In1 Pd2 Pt3 (Fddd)
functional: MACE-MPA-0 (machine-learned potential)
unit-cell volume: 776.1 Å³
number of formula units Z: 8

TiNbSi (P-62m)
functional: r2SCAN
volume of the unit cell: 146.2 Å³
number of formula units Z: 3
volume per atom: 16.25 Å³

Ba2 F1 N1 (R$\bar{3}$m)
functional: optB88-vdW
volume of the conventional unit cell (hexagonal axes): 273.8 Å³
number of formula units Z: 3

Al4 As3 P1 (Pmm2)
functional: GFN1-xTB (tight binding)
cell volume: 172.3 Å³
number of formula units Z: 1

Al3 As3 Ga1 Sb1 (R3m)
functional: PBE
unit-cell volume (hexagonal axes): 604.8 Å³
number of formula units Z: 3

Bi2 F1 Ga1 O4 (C2/m)
functional: r2SCAN
unit cell volume (Z = 2): 209.7 Å³
volume per atom: 13.10 Å³

Mo1 O8 Sb2 (P$\bar{1}$)
functional: r2SCAN
unit cell volume: 259.4 Å³
number of atoms in the cell: 22

ordered Zr$_{0.75}$Hf$_{0.25}$O$_2$ (I$\bar{4}$2m)
functional: PBEsol
unit cell volume (24 atoms): 265.3 Å³
volume per atom: 11.05 Å³

Au1 Cd1 Sb1 (F$\bar{4}$3m)
functional: PBE
unit cell volume (12 atoms): 297.4 Å³

Cs2CaCd2S4 (C2/m)
functional: r2SCAN
unit cell volume: 527.3 Å³
number of atoms in the cell: 18
volume per atom: 29.29 Å³

Ag1 I2 K1 O6 (P$\bar{1}$)
functional: r2SCAN
unit cell volume: 208.5 Å³
number of formula units Z: 1

ordered LaAl$_{0.75}$Ga$_{0.25}$ (Cm)
functional: PBEsol
unit-cell volume: 443.3 Å³
number of atoms in the cell: 16